compound; symmetry; theory; interband contribution to ε_2 at 0.5 eV; interband contribution to ε_2 at 0.75 eV; interband contribution to ε_2 at 1 eV; interband contribution to ε_2 at 1.25 eV; interband contribution to ε_2 at 1.5 eV; interband contribution to ε_2 at 2 eV
intermetallic Ag7Au2; P-62m; r²SCAN; 113; 35; 16; 8.0; 4.3; 1.7
GdCo2Si2 (gadolinium cobalt silicide); I4/mmm; r²SCAN; 60; 50; 32; 24; 17; 14